r2SCAN+U predicts that Rh2MnO4 [Fd-3m, #227] has a high-frequency edge of the phonon DOS of 611 cm^-1, an average phonon frequency of 377 cm^-1, a Debye temp. (from avg. phonon frequency) of 723 K, a widest phononic band gap of 50 cm^-1, a vibrational energy at 0 K of 70.1 meV atom⁻¹ and a heat capacity per unit mass at constant volume and 298 K of 0.402 J g⁻¹ K⁻¹.

DFT (r2SCAN) predicts that KAuI4O12 [C2, #5] has a high-frequency edge of the phonon DOS of 825 cm^-1, a maximum longitudinal phonon frequency at the Gamma point of 825 cm^-1, an average phonon frequency of 331 cm^-1, a Debye temp. (from avg. phonon frequency) of 634 K, a widest phononic band gap of 135 cm^-1 and a vibrational energy at 0 K of 61.5 meV atom⁻¹.

r2SCAN+rVV10 predicts that In2TeSe2 [I41md, #109] has a high-frequency edge of the phonon DOS of 239 cm^-1, a maximum longitudinal phonon frequency at the Gamma point of 239 cm^-1, an average phonon frequency of 124 cm^-1, a Debye temp. (from avg. phonon frequency) of 238 K, a widest phononic band gap of 17 cm^-1 and a vibrational energy at 0 K of 23.1 meV atom⁻¹.

DFT (r2SCAN) predicts that MnZn4Se4S [Imm2, #44] has a high-frequency edge of the phonon DOS of 315 cm^-1, a maximum longitudinal phonon frequency at the Gamma point of 313 cm^-1, an average phonon frequency of 164 cm^-1, a Debye temp. (from avg. phonon frequency) of 314 K, a widest phononic band gap of 38 cm^-1 and a vibrational energy at 0 K of 30.5 meV atom⁻¹.

DFT (r2SCAN) predicts that Sm3GaO6 [Cmc21] has a high-frequency edge of the phonon DOS of 670 cm^-1, a maximum longitudinal phonon frequency at the Gamma point of 668 cm^-1, an average phonon frequency of 317 cm^-1, a Debye temp. (from avg. phonon frequency) of 607 K, a widest phononic band gap of 34 cm^-1 and a vibrational energy at 0 K of 58.9 meV atom⁻¹.

DFT (r2SCAN) gives Al3Fe2Si [Fd-3m, #227] a high-frequency edge of the phonon DOS of 416 cm^-1, an average phonon frequency of 266 cm^-1, a Debye temp. (from avg. phonon frequency) of 510 K, a widest phononic band gap of 9 cm^-1, a vibrational energy at 0 K of 49.4 meV atom⁻¹ and a heat capacity per unit mass at constant volume and 298 K of 0.588 J g⁻¹ K⁻¹.

r2SCAN+rVV10 gives In5AgS8 [P-42m, #111] a high-frequency edge of the phonon DOS of 367 cm^-1, a maximum longitudinal phonon frequency at the Gamma point of 358 cm^-1, an average phonon frequency of 189 cm^-1, a Debye temp. (from avg. phonon frequency) of 363 K, a widest phononic band gap of 34 cm^-1 and a vibrational energy at 0 K of 35.2 meV atom⁻¹.

DFT (r2SCAN) predicts that MgGeN2 [Cm, #8] has a high-frequency edge of the phonon DOS of 871 cm^-1, a maximum longitudinal phonon frequency at the Gamma point of 871 cm^-1, an average phonon frequency of 443 cm^-1, a Debye temp. (from avg. phonon frequency) of 849 K, a widest phononic band gap of 33 cm^-1 and a vibrational energy at 0 K of 82.3 meV atom⁻¹.